Calculated properties

Compound  Space group  Method  Result
cubic FeNi7  Fm-3m  the calculation of magnetocrystalline anisotropy (cubic symmetry alone, to second order)  magnetic anisotropy energy density K calculated self-consistently with r²SCAN 0.00 MJ/m³; MCA energy per magnetic atom calculated self-consistently with r²SCAN 0.000 meV; anisotropy field μ0H_A (self-consistent r2SCAN) 0.0 T; (BH)max upper limit (r2SCAN, self-consistent) 0 kJ/m³; κ (magnetic hardness, r2SCAN, self-consistent) 0.00
tetragonal Ga2Ir2Mn7Os  I-4m2  r²SCAN with spin-orbit coupling, self-consistent  magnetic anisotropy energy density K calculated self-consistently with r²SCAN 11.90 MJ/m³; MCA energy per magnetic atom calculated self-consistently with r²SCAN 1.770 meV